Computed values

CdGa$_{4}$Sb$_{4}$S(01-120) surface (R3m), outermost layer a half layer of CdS, subsurface Ga$_{4}$Sb$_{4}$
functional: r2SCAN+rVV10
mean surface energy: 0.69 J/m²
mean tensile surface stress averaged over directions: 0.4 N/m

Nd$_{3}$S$_{4}$(110) surface (I-43d), outermost layer a half layer of Nd, subsurface S
functional: r2SCAN
mean surface energy: 0.83 J/m²
mean tensile surface stress averaged over directions: -0.2 N/m

Ba$_{2}$Ca$_{2}$BiSbS(112) surface (I4mm), outermost layer a half layer of Ca, subsurface Ba and Sb and, on the other side, outermost layer a half layer of Ca, subsurface Ba and Bi
functional: r2SCAN+rVV10
mean surface energy: 0.68 J/m²
mean tensile surface stress averaged over directions: 0.5 N/m

ScPdGe(0001) surface (P-62m), outermost layer Pd$_{3}$Ge$_{2}$, subsurface Sc$_{3}$Ge and, on the other side, outermost layer Sc$_{3}$Ge, subsurface Pd$_{3}$Ge$_{2}$
functional: r2SCAN
mean surface energy: 1.88 J/m²
mean tensile surface stress averaged over directions: 0.9 N/m

Ag2Te3S (Cc), (100) surface, ending in Ag over AgTe and, on the other side, ending in Te2S over AgTe
functional: r2SCAN+rVV10
mean surface energy: 0.40 J/m²
mean tensile surface stress averaged over directions: 0.1 N/m

TiRh(100) surface (P4/mmm), outermost layer Ti, subsurface Rh and, on the other side, outermost layer Rh, subsurface Ti
functional: r2SCAN
mean surface energy: 2.33 J/m²
mean tensile surface stress averaged over directions: 2.2 N/m

BaAg2VSe3S (P1), (01-1) surface, ending in half a plane of Ba over Se
functional: r2SCAN+rVV10
mean surface energy: 0.53 J/m²
mean tensile surface stress averaged over directions: 0.3 N/m

PrAlGe(001) surface (I4$_{1}$md), outermost layer a half layer of Al, subsurface Pr and, on the other side, outermost layer a half layer of Al, subsurface Ge
functional: r2SCAN
mean surface energy: 1.39 J/m²
mean tensile surface stress averaged over directions: 1.4 N/m

Ta$_{3}$B$_{4}$(011) surface (Immm), outermost layer B, subsurface B and B and, on the other side, outermost layer Ta, subsurface Ta and Ta
functional: r2SCAN
mean surface energy: 3.70 J/m²
mean tensile surface stress averaged over directions: 3.0 N/m

BaPt$_{2}$(100) surface (Fd-3m), outermost layer Ba, subsurface 2 Pt and, on the other side, outermost layer 2 Pt, subsurface Ba
functional: r2SCAN
mean surface energy: 1.07 J/m²
mean tensile surface stress averaged over directions: 1.8 N/m

HfTiCu$_{2}$Sn$_{4}$(101) surface (P4mm), outermost layer Sn, subsurface CuSn
functional: r2SCAN
mean surface energy: 1.14 J/m²
mean tensile surface stress averaged over directions: 2.4 N/m

La$_{4}$SnBi$_{2}$(001) surface (I-42d), outermost layer a half layer of La, subsurface Sn and, on the other side, outermost layer a half layer of La, subsurface 2 Bi
functional: r2SCAN+rVV10
mean surface energy: 0.94 J/m²
mean tensile surface stress averaged over directions: 0.2 N/m

Ti$_{3}$WB$_{4}$(100) surface (Pm), outermost layer Ti, subsurface B and B and, on the other side, outermost layer TiB, subsurface B
functional: r2SCAN
mean surface energy: 3.58 J/m²
mean tensile surface stress averaged over directions: 1.9 N/m

Sr$_{2}$Al$_{6}$O$_{11}$(001) surface (Pnnm), outermost layer AlO$_{2}$ (out of AlO$_{4}$), subsurface Sr$_{4}$Al$_{2}$O$_{6}$ and, on the other side, outermost layer 2 O (out of AlO$_{4}$), subsurface Al$_{2}$O$_{2}$
functional: r2SCAN
mean surface energy: 1.67 J/m²
filled surface states above valence top: 1.06 eV
empty surface states below conduction bottom: 0.83 eV
mean tensile surface stress averaged over directions: 0.4 N/m

double perovskite Ba$_{2}$NiOsO$_{6}$(100) surface, outermost layer Ba$_{2}$O$_{2}$, subsurface NiOsO$_{4}$ and, on the other side, outermost layer NiOsO$_{4}$, subsurface Ba$_{2}$O$_{2}$
functional: r2SCAN
mean surface energy: 1.21 J/m²
mean tensile surface stress averaged over directions: 2.3 N/m

Mg$_{3}$Fe$_{2}$O$_{7}$(100) surface (Cmc2$_{1}$), outermost layer MgO, subsurface O and, on the other side, outermost layer O, subsurface Fe, O and Mg
functional: r2SCAN+U
mean surface energy: 1.16 J/m²
empty surface states below conduction bottom: 0.36 eV
mean tensile surface stress averaged over directions: 0.7 N/m